Simulation summary

- rhombohedral Bi2ZnFeO6 (space group R3): HSE06 clamped-ion dielectric permittivity ε(∞) 7.22, index of refraction 2.69, n_max − n_min 0.326, sub-bandgap reflectance 0.209, αe 20.4 Å³ per formula unit
- monoclinic NaCuF3 (space group P21/c): HSE06 clamped-ion dielectric permittivity ε(∞) 2.22, index of refraction 1.49, n_max − n_min 0.029, sub-bandgap reflectance 0.039, αe 4.02 Å³ per formula unit
- monoclinic Co3(AsO4)2 (space group P21/c): r²SCAN+U and HSE06 clamped-ion dielectric permittivity ε(∞) 3.49, ionic part of the relative permittivity 5.91, index of refraction 1.87, n_max − n_min 0.027, sub-bandgap reflectance 0.092, αe 16.7 Å³ per formula unit
- monoclinic La2SiO5 (space group P21/c): HSE06 clamped-ion dielectric permittivity ε(∞) 3.42, index of refraction 1.85, n_max − n_min 0.033, sub-bandgap reflectance 0.089, αe 12.6 Å³ per formula unit; vs lab value: refractive index 1.855 (at 589 nm, middle principal value)
- Mn2VO3(PO4) (space group Cm): HSE06 clamped-ion dielectric permittivity ε(∞) 3.95, index of refraction 1.99, n_max − n_min 0.083, sub-bandgap reflectance 0.109, αe 15.7 Å³ per formula unit
- orthorhombic Ca5TaN4F2 (space group Amm2): HSE06 clamped-ion dielectric permittivity ε(∞) 5.70, index of refraction 2.39, n_max − n_min 0.573, sub-bandgap reflectance 0.168, αe 28.2 Å³ per formula unit
- monoclinic TbAg(C2O4)(SO4)·H2O (space group C2/m): HSE06 clamped-ion dielectric permittivity ε(∞) 2.72, index of refraction 1.65, n_max − n_min 0.092, sub-bandgap reflectance 0.060, αe 16.4 Å³ per formula unit
- tetragonal SmOCl (space group P4/nmm): HSE06 clamped-ion dielectric permittivity ε(∞) 3.92, index of refraction 1.98, n_max − n_min 0.057, sub-bandgap reflectance 0.108, αe 6.31 Å³ per formula unit